Within HSE06, Rh2VO6 [P321] is found to have a calculated Eg of 0.15 eV.

CdInPuBr6 [P-31c] was studied in r²SCAN+U, where its calculated Eg equals 1.70 eV.

Within HSE06, Cs2SiAsP [Ima2] is found to have a calculated Eg of 1.90 eV.

In2GeSiSe6 [P31m] was studied in HSE06, where its calculated Eg equals 1.53 eV.

MnFe2SnN [P4/mmm] was studied in r2SCAN, where its calculated Eg equals 0.00 eV.

K2Pu2F7 [Cmmm] was studied in HSE06, where its calculated Eg equals 0.00 eV.

Within HSE06, LiLa2RuO6 [P21/c] (-1.2% biaxial strain in the (001) plane) is found to have a calculated Eg of 2.26 eV.

Within HSE06, Li3CuNi2O6 [C2/m] is found to have a calculated Eg of 2.08 eV.

Within r2SCAN, Sc6Cu2In [Immm] is found to have a calculated Eg of 0.00 eV.

Na2AcPuO6 [P21/c] was studied in HSE06, where its calculated Eg equals 3.31 eV.

CdSiS3 [R-3] (on the lattice of ZnSiS3) was studied in r²SCAN+D3(BJ), where its calculated Eg equals 1.55 eV.

Within r2SCAN, BaPaNbO6 [P-31c] is found to have a calculated Eg of 3.78 eV.